## La4Tl3 (R-3)
DFT (PBEsol) results
remark: without LO-TO splitting
highest optical phonon frequency at Γ: 113 cm⁻¹

## trigonal Cd2Na14O9 (P-3), valence-band holes
r²SCAN + SOC results
remark: The holes are so heavy that they may hop rather than move in bands, which the calculation assumes
thermopower at 900 K for a doping level of 1e+18 cm⁻³: 944 μV K⁻¹
thermopower at 900 K for a doping level of 1e+19 cm⁻³: 747 μV K⁻¹
thermopower at 900 K for a doping level of 1e+20 cm⁻³: 548 μV K⁻¹
thermopower at 900 K for a doping level of 1e+21 cm⁻³: 350 μV K⁻¹

## triclinic Zn2P2S6 (P-1)
r²SCAN+rVV10 shifted to the HSE06 gap results
principal refractive index at 589 nm (axis nearly normal to the ab plane): 2.29
refractive index at 589 nm in a direction 38° from the b axis: 2.59
index of refraction at 14° to the a-axis for a wavelength of 589 nm: 2.65

## monoclinic BiCa2F (P2_1/c), interstitial H, at the allowed chemical potentials that minimize its formation energy
r²SCAN+rVV10 with HSE06 band edges results
ΔEf(q = +1) with the Fermi energy at the VBM: 0.91 eV
ΔEf(q = 0) with the Fermi energy at the VBM: 1.29 eV
ΔEf(q = -1) with the Fermi energy at the VBM: 1.76 eV

## cubic Zn2Ti3O (P4_132), (211) face
r²SCAN+rVV10 results
work function: 3.74 eV

## cubic TlLiCs2Br6 (Fm-3m)
HSE06 hybrid DFT results
theoretical band gap Eg: 1.61 eV

## triclinic C18H30Ag6N4O18S2 (P-1)
r²SCAN+rVV10 results
energy separation ΔE to the next valence band: 0.04 eV

## orthorhombic ZnLi2N2H2 (Pbcn)
r2SCAN meta-GGA results
mean Li Bader volume: 3.0 Å^3
mean Zn Bader volume: 12.1 Å^3
mean N Bader volume: 16.7 Å^3
mean H Bader volume: 3.9 Å^3